Computed values

When M-type LuTaO4 in C2/c is calculated with DFT (PBE), the mean bond length at the Lu site for 8-fold coordination is 2.323 Å.